[r2SCAN meta-GGA] ThSn6Ru4Te6 (R-3), no spin: density = 8.41 g/cm³, cohesive energy = 4.18 eV/atom
[r2SCAN with HSE06 band edges] ordered Hg0.5Cd0.5O (R-3m), O-site N (N(O)), μi fixed by the host's decomposition phases: formation energy with Fermi level at valence band top (charge 0) = 4.25 eV, formation energy with Fermi level at valence band top (charge -1) = 5.90 eV
[r2SCAN meta-GGA] Na2LaScSeS3 (Pm) (remark: without LO-TO splitting): highest zone-center phonon = 280 cm-1
[r2SCAN meta-GGA] K4WO5 (P-1): electron density of states mass = 0.91 m_e, effective density of conduction states at 300 K = 2.2e+19 per cm³, distance to the next conduction band = 0.09 eV, hole density of states mass = 19 m_e, effective density of valence states at 300 K = 2.1e+21 per cm³, distance to the next valence band = 0.00 eV
[HSE06 hybrid DFT] Sr2CuZn2Sb3 (P6_3/mmc): calculated band gap = 0.13 eV
[BEEF-vdW] MnFe (P-6m2), Fe-site Al (Al(Fe)), on 1 of 18 sublattice sites: substitution energy = -0.31 eV
[r2SCAN+rVV10] ordered Rb0.5K0.5I (R-3m): electrons per atom (filled shells, Rb 4p) = 6.0, band centre from the valence band top (filled shells, Rb 4p) = -9.40 eV, electrons per atom (filled shells, K 3p) = 6.0, band centre from the valence band top (filled shells, K 3p) = -12.24 eV, electrons per atom (filled shells, I 5p) = 5.7, band centre from the valence band top (filled shells, I 5p) = -0.52 eV
[r2SCAN meta-GGA] Ti3MoC3N (R3m), biaxially strained by -2.25% in the (10-10) plane: calculated band gap = 0.00 eV
[HSE06 hybrid DFT] melt-quenched amorphous Hf18.18Si18.18O45.45N18.18, C interstitial (C(i)), site average (remark: this method missed its lab check in oxides; a learned potential made the glass): vertical level above valence band (charge +3 to +2) = 2.83 eV, vertical level below conduction band (charge +3 to +2) = 1.63 eV, vertical level above valence band (charge +2 to +1) = 3.58 eV, vertical level below conduction band (charge +2 to +1) = 0.82 eV, vertical level above valence band (charge +1 to +2) = 0.80 eV, vertical level below conduction band (charge +1 to +2) = 3.58 eV
[r2SCAN meta-GGA] AgSiP (R3m): largest Pockels coefficient = 0.72 pm/V, largest n3r = 26.9 pm/V, largest n3r over the permittivity along the field = 2.36 pm/V
[r2SCAN meta-GGA] Tb2Co3Ge5 (Ibam): elastic constant (C44) = 84.1 GPa, elastic constant (C55) = 4.9 GPa, elastic constant (C66) = 80.7 GPa
[r2SCAN+rVV10] C13H12BrN3O4 (Cc): electrons per atom (filled shells, C 2p) = 2.7, band centre from the valence band top (filled shells, C 2p) = -4.81 eV, electrons per atom (filled shells, H 1s) = 0.7, band centre from the valence band top (filled shells, H 1s) = -5.37 eV, electrons per atom (filled shells, O 2p) = 4.5, band centre from the valence band top (filled shells, O 2p) = -3.45 eV
[r2SCAN meta-GGA] Bi4MgO9 (P2/c): gap slope with pressure = 10.2 meV/GPa, calculated gap slope with log volume = -0.92 eV, hydrostatic bulk modulus = 89.5 GPa
[r2SCAN meta-GGA] W3B (Cmcm): electrons per atom (filled shells, W 5d) = 4.9, band centre from the Fermi level (filled shells, W 5d) = -3.21 eV, electrons per atom (filled shells, B 2p) = 2.7, band centre from the Fermi level (filled shells, B 2p) = -4.48 eV
[r2SCAN+rVV10] Ca3GdSb3 (Cc): band centre from the valence band top (filled shells, Sb 5p) = -1.96 eV
[r2SCAN meta-GGA] L10 CoNi (P4/mmm): highest mode slope = 2.7 cm-1/GPa, highest mode Gruneisen parameter = 2.20, least Gruneisen parameter of modes from 50 cm-1 = 2.09, bulk modulus = 222 GPa
[r2SCAN meta-GGA] ZrNi2Zn (P6_3/mmc): formation energy = -0.43 eV/atom
[HSE06 hybrid DFT] cubic In2O3, N–Ti complex (N(O)–Ti(In)) (remark: N_O–Ti_In(+5) may not be converged): net spin moment (charge +5) = 1 μB
[PBEsol+U] delta-VPO5, +2% [001] uniaxial strain: hole mass (harmonic mean over directions) = 4.791 m_e
[r2SCAN meta-GGA] Mg2Ag7Sn2Sb (Cmmm): reflectance (450 nm) = 61 %, reflectance (550 nm) = 63 %, reflectance (633 nm) = 66 %, reflectance (650 nm) = 66 %
[r2SCAN meta-GGA] Zn2HfF8 (C2/m): shear modulus = 26.1 GPa, Young's modulus = 69.9 GPa, Poisson ratio = 0.34, density = 5.53 g/cm³, hydrostatic bulk modulus = 67.2 GPa, universal anisotropy index = 2.5
[r2SCAN meta-GGA] V5Se4 (C2/m), dilute Al dopant (remark: it replaces V; with a chemical potential of 0.0 eV for the replaced atom): heat of solution from its element = 0.78 eV
[r2SCAN meta-GGA] HoAsS (Pnma): mean phonon frequency (Ho) = 109 cm-1, mean phonon frequency (As) = 153 cm-1, mean phonon frequency (S) = 253 cm-1
[r2SCAN meta-GGA] Rb2Se2O7 (P1), (010) surface: surface energy = 0.14 J/m2
[MACE-MPA-0+D3(BJ) (machine-learned potential)] Ga6As5Sb (P3m1): formation energy = -0.27 eV/atom
[r2SCAN meta-GGA] CdZnSb2 (P21/c): lattice thermal conductivity in its best direction at 300 K by the Boltzmann equation in r2SCAN = 1.30 W/(m K), mean lattice thermal conductivity with one isotope of each element at 300 K by the Boltzmann equation in r2SCAN = 1.19 W/(m K), share of the heat-carrying phonons' scattering that is by four-phonon collisions at 300 K by the Boltzmann equation in r2SCAN = 14.0 %, free path beyond which half of the heat is carried at 300 K by the Boltzmann equation in r2SCAN = 72.4 nm, lattice thermal conductivity along a at 300 K by the Boltzmann equation in r2SCAN = 1.23 W/(m K), lattice thermal conductivity along b at 300 K by the Boltzmann equation in r2SCAN = 1.30 W/(m K)
[r2SCAN meta-GGA] V5Ga4 (I4/mmm): magnetic moment = 0.10 μB/atom
[HSE06 hybrid DFT] BaMg5As4 (P-3m1), As interstitial (As(i)): transition level above valence band (+1/-1) = 0.72 eV, transition level below conduction band (+1/-1) = 0.67 eV
[r2SCAN meta-GGA] Cu2AuGeSe4 (I-42m): colour CIELAB (L*) = 55, colour CIELAB (a*) = 5, colour CIELAB (b*) = -4, colour CIELAB (C*) = 6
[MACE-MPA-0 (machine-learned potential)] Ca4La4Sb3As (Amm2): volume = 30.8 Å³/atom
[r2SCAN meta-GGA] Sc8GaB18 (R-3m), pair in the far arrangement: lattice constant a = 9.364 Å, lattice constant c = 21.18 Å, shortest distance between the two Ga atoms = 5.407 Å
[r2SCAN meta-GGA] WC-type NbN(10-10), N termination above Nb: work function = 5.50 eV [experiment: NbN (phase not stated): work function = 3.92 eV]